{"compound": "Ni2YGeP", "space_group": "I4mm, No. 107", "method": "PBEsol", "unit cell volume [Å³]": 145.9, "number of atoms in the cell": 10, "volume per atom [Å³]": 14.59}
{"compound": "rock-salt lanthanum monotelluride", "method": "PET-OMat-S (machine-learned potential)", "unit cell volume [Å³]": 272.5, "number of formula units Z": 4, "volume per atom [Å³]": 34.06}
{"compound": "HfTi2ZrO8", "space_group": "Pmm2", "method": "MACE-MPA-0 (machine-learned potential)", "unit cell volume [Å³]": 158.7, "number of formula units Z": 1}
{"compound": "Ga4PdIr2Ba", "space_group": "R-3m, No. 166", "method": "SevenNet-l3i5 (machine-learned potential)", "unit cell volume (hexagonal axes, 24 atoms) [Å³]": 460.2}
{"compound": "SnPb3Te4", "space_group": "Cmmm, No. 65", "method": "SCAN", "unit cell volume [Å³]": 539.8, "number of atoms in the cell": 16, "volume per atom [Å³]": 33.74}
{"compound": "Hf2Ti2CN3", "space_group": "Imm2, No. 44", "method": "PET-OMat-S (machine-learned potential)", "unit cell volume [Å³]": 175.2, "number of atoms in the cell": 16, "volume per atom [Å³]": 10.95}
{"compound": "TiZr2O6", "space_group": "P42/mnm, No. 136", "method": "r2SCAN+D3(BJ)-ATM", "unit cell volume (18 atoms) [Å³]": 214.9}
{"compound": "AlIn3As4", "space_group": "Pmm2, No. 25", "method": "r2SCAN", "unit cell volume (8 atoms) [Å³]": 215.4, "volume per atom [Å³]": 26.93}
{"compound": "Au4In2Bi3", "space_group": "C2/m", "method": "r2SCAN+rVV10", "unit cell volume [Å³]": 441.7, "number of atoms in the cell": 18, "volume per atom [Å³]": 24.54}
{"compound": "NaNbO3", "space_group": "R3c", "method": "r2SCANh", "unit cell volume (hexagonal axes, 30 atoms) [Å³]": 356.7}
{"compound": "LaPt3B", "space_group": "P4mm", "method": "LDA", "unit cell volume (Z = 1) [Å³]": 80.01, "volume per atom [Å³]": 16.00}
{"compound": "Pt3Pd4Nb4", "space_group": "C2/m, No. 12", "method": "r2SCAN", "unit cell volume [Å³]": 348.7, "number of atoms in the cell": 22}
{"compound": "C10H12Cl2N4O2Zn", "space_group": "P-1, No. 2", "method": "r2SCAN+rVV10", "unit cell volume (62 atoms) [Å³]": 648.5}
{"compound": "naquite (iron monosilicide)", "method": "r2SCAN", "unit cell volume [Å³]": 87.84, "number of atoms in the cell": 8}
{"compound": "barium thioaluminate (BaAl2S4)", "space_group": "I422, No. 97", "method": "r2SCAN", "unit cell volume [Å³]": 359.5, "number of atoms in the cell": 14, "volume per atom [Å³]": 25.68}
{"compound": "Mn2Co3Ni3", "space_group": "P-4m2", "method": "MACE-MPA-0 (machine-learned potential)", "unit cell volume [Å³]": 91.23, "number of atoms in the cell": 8}